Calculated properties

Q: What does MACE-MPA-0+D3(BJ) (machine-learned potential) give for hafnium zirconate in Pc?
A: The conventional cell volume (12 atoms) is 136.2 Å³.

Task: estimate the DFT-HSE06 result for Sc4Ge3 in I-43d.
Answer: conventional cell volume (28 atoms) 563.1 Å³